- Ca(N3)2 (Fddd): GW (G0W0 from r2SCAN) theoretical minimum direct band gap 6.69 eV, quasiparticle renormalization factor Z at the VBM 0.80, quasiparticle weight at the conduction band minimum 0.83